{"formula": "GeSi8C", "sg": "R3m", "xc": "r²SCAN", "electronic density of states near the Fermi level (within about 0.2 eV) [states/eV per atom]": 0.056}